Calculated properties

Calculations on orthorhombic AlMnPb2S5 in Cmc2_1 with DFT-r2SCAN yield an energy above hull of 35 meV/atom, a cohesive energy of 3.91 eV/atom, a density of 5.36 g/cm³ and a formation energy with spin-orbit coupling of -0.829 eV/atom.

With DFT-r2SCAN, we obtain for the (100) surface plane of orthorhombic Mo3Y2O12 in Pbcn (O-terminated, with O and MoO beneath, from the bulk band edges) a surface ionization energy of 8.40 eV.

With DFT-r2SCAN, we obtain for the (110) surface plane of orthorhombic Cu2Si in Immm (Cu2Si-terminated, with Cu2Si beneath) an outer atoms move out from slab middle (Cu) of -0.07 Å and an outer atoms move out from slab middle (Si) of -0.05 Å.

With DFT-r2SCAN, we obtain for rhombohedral MoY6O12 in R-3 a mean phonon frequency (Y) of 190 cm-1, a mean phonon frequency (Mo) of 249 cm-1 and a mean phonon frequency (O) of 413 cm-1.

Calculations on CaCoSn in P4/nmm with HISS yield a lowest optical phonon at the zone centre (negative if imaginary) of 84.35 cm⁻¹.

Calculations on monoclinic PbAgBrCl2 in P2_1/m with r2SCAN+rVV10 yield a formation energy of -1.00 eV/atom.

With r2SCAN+rVV10, we obtain for tetragonal Bi2CuCa in P4/nmm a plasma frequency of 4.76 eV, a rms Fermi velocity of 7.33 ×10⁵ m/s, a resistivity times mean free path of 17.4 ×10⁻¹⁶ Ω m², a lowest plasma frequency of 2.99 eV, a highest plasma frequency of 5.43 eV and a resistivity times mean free path along best axis of 13.9 ×10⁻¹⁶ Ω m².

With PET-OMat-S (machine-learned potential), we obtain for hexagonal Co5Nb in P-62m a volume of 11.7 Å³/atom.

Calculations on tetragonal Ga2AgPtCa in P4/nmm with DFT-r2SCAN yield a resistivity times mean free path along worst axis of 20.3 ×10⁻¹⁶ Ω m².

Calculations on the V_{Al} (q = 0) defect in tetragonal AlGa3Ca in I4mm (25-atom cell, from the pure elements) with PET-MAD-S 1.6 (machine-learned potential) yield a formation energy of 0.55 eV.

With r2SCAN+rVV10 with HSE06 band edges, we obtain for the Sb_{Se} defect in monoclinic AuAgTeSe3 in P2_1/m (site 4f at 0.06 0.01 0.29, in the growth that favours it most) a formation energy with Fermi level at valence band top (charge 0) of 1.05 eV, a formation energy with Fermi level at valence band top (charge -1) of 1.06 eV and a formation energy with Fermi level at valence band top (charge -2) of 1.95 eV.

With MACE-MPA-0 (machine-learned potential), we obtain for RuAl5 in P-62m a volume of 14.6 Å³/atom.

With PBE0, of the electrons alone, at long wavelengths, we obtain for rhombohedral Ca3SiO5 a birefringence of 0.000 and a refractive index of 1.701. When it is measured, the size of the birefringence is 0.006 (hatrurite, at 589 nm, approximate value, natural mineral) and the refractive index is 1.716 (hexagonal, at 589 nm, along c).

Calculations on rhombohedral Sb (0001)/cubic Nb3Ge (111) with r2SCAN+rVV10 yield a work of separation of 2.20 J/m², a shortest distance across of 2.89 Å and a contact potential of 0.359 eV.

Calculations on orthorhombic CoBiO3 in Pnma with r2SCAN+U yield a magnetic moment of 0.00 μB/atom.

Calculations on orthorhombic RuBr3 in Pmmn with r2SCAN+rVV10 yield an elastic constant (C11) of 101 GPa, an elastic constant (C12) of 7.0 GPa, an elastic constant (C13) of 6.8 GPa, an elastic constant (C22) of 28.1 GPa, an elastic constant (C23) of 7.4 GPa and an elastic constant (C33) of 27.7 GPa.

With r2SCAN+U, we obtain for a chemically disordered alloy of MoxSn1−xO2 (x = 0.25) in P4_2/mnm a formation energy of -1.98 eV/atom.

With r2SCAN+SOC, we obtain for rhombohedral PbVO2 in R-3m a magnetic moment of 0.46 μB/atom.

With DFT-r2SCAN, we obtain for monoclinic PdNi3TiHf2As4 in Pm an electrons per atom (filled shells, Hf 5d) of 3.2, a band centre from the Fermi level (filled shells, Hf 5d) of -3.41 eV, an electrons per atom (filled shells, Ti 3d) of 2.9, a band centre from the Fermi level (filled shells, Ti 3d) of -2.41 eV, an electrons per atom (filled shells, Ni 3d) of 8.9 and a band centre from the Fermi level (filled shells, Ni 3d) of -2.32 eV.

With DFT-r2SCAN, we obtain for orthorhombic IrRhCoTa in Pmmm a magnetic moment of 0.00 μB/atom.

Calculations on Y2SiC2N6 in C2/m with vdW-DF-C09 yield a formation energy of -0.93 eV/atom.

With DFT-r2SCAN, we obtain for Hf2MoSi2 in P4/mbm a states at Fermi level with spin-orbit coupling of 0.26 per eV per atom.

With DFT-r2SCAN, we obtain for tetragonal Pt3RhBa2As4 in P-4m2 a nearest neighbours (Pt–As) of 2.54 Å, a nearest neighbours (Rh–As) of 2.57 Å and a nearest neighbours (Ba–As) of 3.36 Å.

With DFT-r2SCAN, we obtain for the Mg_{i} (q = 0) defect in monoclinic ZnMgGe3O8 in Cm (26-atom cell, from the pure elements) (remark: doubtful: a reported test of magnetic order or of stability may not show what is said of it) a formation energy of 0.70 eV.

With DFT-r2SCAN, we obtain for BaMg2Zn in R3m a reflectance (450 nm) of 58 %, a reflectance (550 nm) of 51 %, a reflectance (633 nm) of 49 % and a reflectance (650 nm) of 51 %.

Calculations on trigonal Ga2Cd3 in P-3m1 with DFT (LDA) yield a density of states within about 0.2 eV of the Fermi level of 0.320 states/eV per atom, an elastic constant C11 of 64.32 GPa, an elastic constant C12 of 58.50 GPa, an elastic constant C13 of 45.10 GPa, an elastic constant C33 of 74.99 GPa and an elastic constant C44 of 0.96 GPa.

Calculations on a chemically disordered alloy of (YxLu1−x)2O3 (x = 0.896) in Ia-3 with DFT-r2SCAN yield a volume of 14.8 Å³/atom.

Calculations on orthorhombic SnCo5La12 in Immm with DFT-r2SCAN yield a magnetic moment of 0.00 μB/atom.

With DFT-r2SCAN, we obtain for monoclinic Bi2AuPd4 in C2/m a states at the Fermi level of 0.45 per eV per atom.

With DFT-r2SCAN, we obtain for rhombohedral Pt6Ca3SiB2 in R-3m (remark: metallic, and in good metals electrons carry most of the heat) a bulk over shear modulus of 2.15, a longitudinal sound speed of 4.57 km/s, a transverse sound speed of 2.45 km/s, a mean sound speed of 2.74 km/s, a Debye temperature of 323 K and a minimum lattice thermal conductivity of 0.83 W/(m K).

Calculations on Ge3S2Se in Immm with DFT-PBEsol yield a lowest optical phonon at the zone centre (negative if imaginary) of -100.2 cm⁻¹.

With r2SCAN+rVV10, we obtain for monoclinic CdHg2K2Te4 in C2/m an energy above hull of 47 meV/atom, a cohesive energy of 2.24 eV/atom, a density of 6.14 g/cm³ and a formation energy with spin-orbit coupling of -0.613 eV/atom.